DFT results

* RuPt₄Pd (P4/mmm): N12 density of states within about 0.4 eV of the Fermi energy 1.350 states/eV per atom
* Re(0001) bonded to Nb₂C(0001): r2SCAN+rVV10 work of separation (WoS) 5.50 J/m², work of adhesion Wad (at most 2γ_metal) 5.50 J/m², wetting angle 44 °, interfacial distance 2.37 angstrom
* Mo3N2 (R-3m): DFT (r2SCAN) K0 339 GPa
* SrMgCr₂O₈ (P3̄m1), holes: r2SCAN with spin–orbit coupling S at carrier concentration 1e+18 cm⁻³ and T = 300 K 639 μV K⁻¹, S at carrier concentration 1e+19 cm⁻³ and T = 300 K 441 μV K⁻¹, S at carrier concentration 1e+20 cm⁻³ and T = 300 K 243 μV K⁻¹, S at carrier concentration 1e+21 cm⁻³ and T = 300 K 69 μV K⁻¹
* K4OBrI (I4mm): r2SCAN+D3(BJ)-ATM minimum optical phonon frequency ω_min at the Γ point (imaginary modes negative) 48.09 1/cm, orientationally averaged electronic relative permittivity εr,∞ 2.690, orientationally averaged refractive index in the long-wavelength limit 1.640
* Sc3GaAl2N6 (Cm), +1.6% uniaxial strain along [001]: DFT-PBEsol hole eff. mass (directional harmonic avg.) 0.580 m₀, energy difference ΔE with respect to the unstrained lattice 2.285 meV/atom, tension-positive uniaxial stress 3.963 GPa
* Mo₃B₂(110)/BaCu₂Se₂(001): r2SCAN+rVV10 shortest interatomic distance across the interface 2.50 angstrom, interface dipole potential 0.23 eV
* Na₂Te₂O₅ (sodium ditellurite) (C2/c), Co substituting for Te (Co_Te), site 8f at 0.06 0.5 0.18: r2SCAN with HSE06 band edges (remark: further charges may be stable) (1+/0) level relative to the valence band maximum 0.54 eV, (1+/0) level's depth below the conduction band minimum 3.55 eV, (0/1-) level relative to the valence band maximum 1.23 eV, (0/1-) level's depth below the conduction band minimum 2.86 eV, (1-/2-) level relative to the valence band maximum 2.70 eV, (1-/2-) level's depth below the conduction band minimum 1.39 eV
* InTi₂S₄ (Fd3̄m), double counting: fixed, bands: pbesol, kelvin: 600: PBEsol+DMFT at 600 K with a fixed double counting spectral weight on magnetic ions normalised to the total at the poorer edge of the DMFT energy gap, assigned 0 if there is no gap or a broad band sets it 0.00 %
* Rb₂CdBr₄ (P2₁/m): r2SCAN+rVV10 convex hull distance ΔE_hull 37 meV/atom, cohesive energy 2.85 eV per atom, density ρ 3.91 g/cm³
* Ba3Bi2Se6 (C2/m), Se vacancy, site 4i at 0.19 0 0.25, in the growth that favours it most: r2SCAN+rVV10 with HSE06 band edges (remark: further charges may be stable) formation energy at the VBM for charge state +2 -1.66 eV, formation energy at the VBM for charge state +1 -0.43 eV, formation energy at the VBM for charge state 0 0.80 eV
* Y₂Co₂Ga (Immm): DFT (r2SCAN) Ga-site Vzz 7.12 ×10²¹ V/m², EFG asymmetry (Ga) 0.51, absolute value of the nuclear quadrupole coupling constant of gallium 29.4 MHz, frequency of the uppermost Ga NQR line 15.3 MHz
* CaNiC₂ (Amm2): hybrid DFT (HSE06) (remark: without LO-TO splitting) top zone-centre optical mode 1588 1/cm
* K2SCl4Br2 (I4/mmm): DFT-PBEsol heat of formation -1.03 eV per atom
* C₆H₄IN₃ (Cmce): r2SCAN+rVV10 5p orbital population per I atom (occupied states) 4.7, centre of gravity of the occupied I 5p states with respect to the top of the valence band -2.80 eV
* SrNbF7 (P21/m): DFT (r2SCAN) root mean square displacement (RMSD) of F along the crystallographic a axis at 298 K 0.124 angstrom, square root of the b-axis mean-square displacement of F at 298 K 0.134 angstrom, rms displacement of F along c at 298 K 0.126 angstrom
* Tl₂S (dithallium sulfide) (P31m): r2SCAN+rVV10 magnetic moment per atom 0.00 Bohr magnetons per atom
* Sc6Ni2N (P21/c): DFT (r2SCAN) density of electronic states at εF 1.06 per eV per atom
* FeNbO₄ (ferric niobate) (F222): SOGGA11-X calculated electronic band gap 5.10 eV [measured: FeNbO4 (phase not stated): optical gap 2.05 eV (indirect, photoelectrolysis quantum efficiency)]
* Mg₂CuScS₄ (I4̄2m): r2SCAN-L hole eff. mass (directional harmonic avg.) 2.134 m₀
* Sr₂AlO₃H (I4mm), at 3 GPa: HSE12s calculated lowest direct bandgap 6.241 eV
* GeSb (germanium antimonide) (P3̄m1): r2SCAN+rVV10 calculated electronic band gap 0.00 eV
* C₁₂H₁₄N₈S₂ (C2/c): r2SCAN+rVV10 average C Bader charge 0.16 e, average H Bader charge 0.08 e, average N Bader charge -0.44 e, average S Bader charge 0.24 e
* Ag₃GeF₇ (Cm), holes: HSE06 with spin–orbit coupling (remark: The holes are so heavy that they may hop rather than move in bands, which the calculation assumes) S at carrier concentration 1e+18 cm⁻³ and T = 900 K 813 μV K⁻¹, S at carrier concentration 1e+19 cm⁻³ and T = 900 K 614 μV K⁻¹, S at carrier concentration 1e+20 cm⁻³ and T = 900 K 416 μV K⁻¹, S at carrier concentration 1e+21 cm⁻³ and T = 900 K 214 μV K⁻¹